Simulation summary

Calculations on Hf2CuC (P63/mmc) with r2SCAN meta-GGA yield a theoretical density of 11.71 g/cc, a mean nearest-neighbour (NN) spacing of 2.408 Å, a cell length a of 3.256 Å, a unit-cell edge length c of 13.36 Å and a ⟨d_NN⟩ (Hf site, 3-fold coordination) of 2.285 Å.